* ilmenite cadmium titanate (space group R3̄): r²SCAN unit cell volume (hexagonal axes) 354.6 Å³, number of formula units Z 6, volume per atom 11.82 Å³